Computed values

tetragonal Tl3AuPd4Se2 (I4/mmm); DFT (r2SCAN); lowest principal resistivity ρ_min at 300 K (phonon scattering only) 87.55 μΩ-cm; maximum-to-minimum directional resistivity ratio 7.80; electrical resistivity due to phonon scattering at 77 K, calculated with Ziman's formula and the r2SCAN functional 26.55 μΩ-cm; temperature coefficient of the phonon-limited resistivity at 300 K in r2SCAN 0.343 % per K; electron transport lifetime τtr at 300 K (Drude model, r2SCAN) 7.8 fs; intraband plasma energy at the r2SCAN level 2.25 eV
tetragonal Sn3ZnBa (I4mm); DFT (PBEsol); lowest principal resistivity ρ_min at 300 K (phonon scattering only) 13.89 μΩ-cm; maximum-to-minimum directional resistivity ratio 7.55; Ziman resistivity ρe-ph at T = 77 K 4.32 μΩ-cm; temperature coefficient of resistivity (TCR) due to electron-phonon scattering at 300 K 0.34 % per K; Drude relaxation time at 300 K 7.8 fs; ħω_p (PBEsol) 5.68 eV
cubic RuLu (Pm-3m); DFT (PBEsol); lowest principal resistivity ρ_min at 300 K (phonon scattering only) 8.66 μΩ-cm; maximum-to-minimum directional resistivity ratio 1.00; Ziman resistivity ρe-ph at T = 77 K 1.58 μΩ-cm; temperature coefficient of resistivity (TCR) due to electron-phonon scattering at 300 K 0.35 % per K; Drude relaxation time at 300 K 10.7 fs; ħω_p (PBEsol) 7.25 eV
trigonal Lu4PNCl4 (P-3m1); DFT (r2SCAN); lowest principal resistivity ρ_min at 300 K (phonon scattering only) 32.30 μΩ-cm; maximum-to-minimum directional resistivity ratio 343.43; electrical resistivity due to phonon scattering at 77 K, calculated with Ziman's formula and the r2SCAN functional 8.61 μΩ-cm; temperature coefficient of the phonon-limited resistivity at 300 K in r2SCAN 0.364 % per K; electron transport lifetime τtr at 300 K (Drude model, r2SCAN) 7.9 fs; intraband plasma energy at the r2SCAN level 3.58 eV
tetragonal Co2LaB2 (I4/mmm); DFT (PBEsol); lowest principal resistivity ρ_min at 300 K (phonon scattering only) 15.36 μΩ-cm; maximum-to-minimum directional resistivity ratio 1.62; resistivity of a square wire of width 8 nm at 300 K 25.6 μΩ-cm
hexagonal CuBaAs (P6_3/mmc); DFT (PBEsol); lowest principal resistivity ρ_min at 300 K (phonon scattering only) 50.71 μΩ-cm; maximum-to-minimum directional resistivity ratio 2.65; resistivity of a square wire of width 8 nm at 300 K 125.4 μΩ-cm
hexagonal Zn5Ca (P6/mmm); DFT (r2SCAN); lowest principal resistivity ρ_min at 300 K (phonon scattering only) 9.42 μΩ-cm; maximum-to-minimum directional resistivity ratio 1.52; electrical resistivity due to phonon scattering at 77 K, calculated with Ziman's formula and the r2SCAN functional 2.24 μΩ-cm; temperature coefficient of the phonon-limited resistivity at 300 K in r2SCAN 0.35 % per K; electron transport lifetime τtr at 300 K (Drude model, r2SCAN) 10.1 fs; intraband plasma energy at the r2SCAN level 6.30 eV
tetragonal ThGeS (I4/mmm); DFT (PBEsol); lowest principal resistivity ρ_min at 300 K (phonon scattering only) 13.87 μΩ-cm; maximum-to-minimum directional resistivity ratio 9.97; Ziman resistivity ρe-ph at T = 77 K 3.52 μΩ-cm; temperature coefficient of resistivity (TCR) due to electron-phonon scattering at 300 K 0.35 % per K; Drude relaxation time at 300 K 11.1 fs; ħω_p (PBEsol) 4.73 eV
hexagonal PdLi (P-6m2); DFT (r2SCAN); lowest principal resistivity ρ_min at 300 K (phonon scattering only) 2.24 μΩ-cm
trigonal Y2PBr2 (P-3m1); DFT (PBEsol); lowest principal resistivity ρ_min at 300 K (phonon scattering only) 18.60 μΩ-cm; maximum-to-minimum directional resistivity ratio 73.18; Ziman resistivity ρe-ph at T = 77 K 4.18 μΩ-cm; temperature coefficient of resistivity (TCR) due to electron-phonon scattering at 300 K 0.37 % per K; Drude relaxation time at 300 K 15.9 fs; ħω_p (PBEsol) 3.33 eV
YNiAl2 (Cmcm); DFT (PBEsol); lowest principal resistivity ρ_min at 300 K (phonon scattering only) 14.88 μΩ-cm; maximum-to-minimum directional resistivity ratio 2.11; Ziman resistivity ρe-ph at T = 77 K 2.99 μΩ-cm; temperature coefficient of resistivity (TCR) due to electron-phonon scattering at 300 K 0.375 % per K; Drude relaxation time at 300 K 15.3 fs; ħω_p (PBEsol) 3.80 eV
CaNi3Zn2 (P6/mmm); DFT (PBEsol); lowest principal resistivity ρ_min at 300 K (phonon scattering only) 5.03 μΩ-cm; maximum-to-minimum directional resistivity ratio 4.96; Ziman resistivity ρe-ph at T = 77 K 1.73 μΩ-cm; temperature coefficient of resistivity (TCR) due to electron-phonon scattering at 300 K 0.36 % per K; Drude relaxation time at 300 K 20.5 fs; ħω_p (PBEsol) 4.70 eV
cubic Hg4Pt (Im-3m); DFT (PBEsol); lowest principal resistivity ρ_min at 300 K (phonon scattering only) 20.61 μΩ-cm; maximum-to-minimum directional resistivity ratio 1.00; Ziman resistivity ρe-ph at T = 77 K 4.74 μΩ-cm; temperature coefficient of resistivity (TCR) due to electron-phonon scattering at 300 K 0.34 % per K; Drude relaxation time at 300 K 22.1 fs; ħω_p (PBEsol) 3.27 eV
tetragonal Cu2YbGe2 (I4/mmm); DFT (r2SCAN); lowest principal resistivity ρ_min at 300 K (phonon scattering only) 7.85 μΩ-cm; maximum-to-minimum directional resistivity ratio 1.47; electrical resistivity due to phonon scattering at 77 K, calculated with Ziman's formula and the r2SCAN functional 1.78 μΩ-cm; temperature coefficient of the phonon-limited resistivity at 300 K in r2SCAN 0.356 % per K; electron transport lifetime τtr at 300 K (Drude model, r2SCAN) 20.3 fs; intraband plasma energy at the r2SCAN level 4.91 eV
hexagonal InPt2Sb (P-6m2); DFT (PBEsol); lowest principal resistivity ρ_min at 300 K (phonon scattering only) 7.75 μΩ-cm; maximum-to-minimum directional resistivity ratio 3.08; Ziman resistivity ρe-ph at T = 77 K 2.07 μΩ-cm; temperature coefficient of resistivity (TCR) due to electron-phonon scattering at 300 K 0.34 % per K; Drude relaxation time at 300 K 11.5 fs; ħω_p (PBEsol) 6.52 eV
hexagonal PdSrP (P-6m2); DFT (PBEsol); lowest principal resistivity ρ_min at 300 K (phonon scattering only) 15.10 μΩ-cm; maximum-to-minimum directional resistivity ratio 11.73; Ziman resistivity ρe-ph at T = 77 K 3.59 μΩ-cm; temperature coefficient of resistivity (TCR) due to electron-phonon scattering at 300 K 0.36 % per K; Drude relaxation time at 300 K 9.3 fs; ħω_p (PBEsol) 4.92 eV